First-principles data

Task: estimate the r2SCAN+rVV10 result for Cu(111) on anatase-type TiO$_2$(101).
Answer: metal–substrate distance 1.99 Å

Task: estimate the r2SCAN+rVV10 result for Ni(111) on WO3(001) (monoclinic tungsten trioxide structure).
Answer: metal–substrate distance 1.37 Å

Q: What does r2SCAN+rVV10 give for Al(001) on Al-terminated V$_2$AlC(0001)?
A: The metal–substrate distance is 2.25 Å.

Task: estimate the r2SCAN+rVV10 result for Au(111) on β-silicon nitride-type Si$_3$N$_4$(0001).
Answer: metal–substrate distance 2.09 Å

Q: What does r2SCAN+rVV10 give for Zn(0001) on diamond-type C(110)?
A: The metal–substrate distance is 2.20 Å.

Q: What does r2SCAN+rVV10 give for Au(111) on Pb-terminated PbTiO$_3$(100)?
A: The metal–substrate distance is 2.88 Å.

Q: What does r2SCAN+rVV10 give for Rh(001) on zinc blende-type BN(110)?
A: The metal–substrate distance is 1.86 Å.

Q: What does r2SCAN+rVV10 give for Ag(111) on Ta$_2$O$_5$(100)?
A: The metal–substrate distance is 2.41 Å.